{"formula": "Sc5Cu2Sb", "sg": "I4/mcm", "xc": "r²SCAN", "electron population outside the atomic regions per formula unit": 0.26}
{"formula": "LiPtBe4", "sg": "F-43m", "xc": "r²SCAN", "electron population outside the atomic regions per formula unit": 3.20}
{"formula": "Hf3Pd2Zn", "sg": "P4mm", "xc": "r²SCAN", "electron population outside the atomic regions per formula unit": 0.19}
{"formula": "Sc4Mg", "sg": "I4/m", "xc": "r²SCAN", "electron population outside the atomic regions per formula unit": 0.36}
{"formula": "Y7S", "sg": "Cmcm", "xc": "r²SCAN", "electron population outside the atomic regions per formula unit": 0.34}
{"formula": "Zr6O2N", "sg": "Pnnm", "xc": "r²SCAN", "electron population outside the atomic regions per formula unit": 0.24}
{"formula": "Y4N3", "sg": "Pm-3m", "xc": "r²SCAN", "electron population outside the atomic regions per formula unit": 0.54}
{"formula": "Sr6SnSi2", "sg": "Immm", "xc": "r²SCAN", "electron population outside the atomic regions per formula unit": 0.78}
{"formula": "Sc6Ni2N", "sg": "P2_1/c", "xc": "r²SCAN", "electron population outside the atomic regions per formula unit": 0.61}
{"formula": "CaMg12", "sg": "I4/mmm", "xc": "r²SCAN", "electron population outside the atomic regions per formula unit": 7.85}